Calculated properties

With PBEsol, we obtain for Zr3Si4C7 (R3m) a V/N of 13 Å3/atom.

Calculations on Au3Sn2 (P-3m1) with r2SCAN yield a bulk resistivity times mean free path along the axis where the product is largest of 12.4 ×10⁻¹⁶ Ω m².